Crystal, Symmetry, Functional, Result
tetragonal BaO2, I4/mmm, HSE06, unit-cell volume 99.30 Å³; number of atoms in the cell 6
KDyF4, "P4/mmm, tetragonal", r²SCAN, unit-cell volume 90.42 Å³; number of atoms in the cell 6
Cu2AsF6, "C2/c, monoclinic", r²SCAN+U+rVV10, unit-cell volume 475.6 Å³; number of formula units Z 4
Al4P2S3, "P-6m2, hexagonal", PBE+D3, unit-cell volume 167.5 Å³; number of formula units Z 1; volume per atom 18.61 Å³
GeSiO4, Cmmm, rigid-ion Morse (force field), unit-cell volume 106.4 Å³; number of atoms in the cell 12
YScGeSe, R3m, r²SCAN, "unit-cell volume (hexagonal axes, Z = 3) 275.9 Å³"
NbMo2O6, "P4_2/mnm, tetragonal", r²SCAN, unit-cell volume (18 atoms) 207.0 Å³; volume per atom 11.50 Å³
WF5, C2/c, rVV10, unit-cell volume (24 atoms) 334.7 Å³